DFT results

crystal & space group & functional & result \\
\hline
GaAlVF6 & P312 & r2SCAN+U & Pugh ratio (K/G) 3.07; speed of sound (longitudinal) 4.35 km/s; shear wave velocity 2.07 km/s; mean sound velocity vm 2.33 km/s; Debye temperature 283 K; amorphous limit of the lattice thermal conductivity 0.79 W/(m·K) \\
erbium silver tungsten oxide ErAgW₂O₈ & #12 & r²SCAN & C46 5.6 GPa \\
yttrium silver selenide Y₄AgSe₃ & #65 & r²SCAN & bare Drude plasma energy 3.13 eV; lowest bare plasma energy over all polarisations 2.90 eV; localised surface plasmon Q factor (−ε1/ε2) for 633 nm light 0.09; solar-weighted absorptance of an optically thick sample 51 %; daylight transmittance of a 10 nm film 45 %; mean imaginary dielectric constant ε₂ due to interband transitions at wavelengths of 800 to 2500 nm 23 \\
Ga8As7N & F-43m & r²SCAN & per-axis rms displacement of Ga atoms from equilibrium at 0 K 0.043 Å; per-axis rms displacement of As atoms from equilibrium at 0 K 0.040 Å; per-axis rms displacement of N atoms from equilibrium at 0 K 0.058 Å \\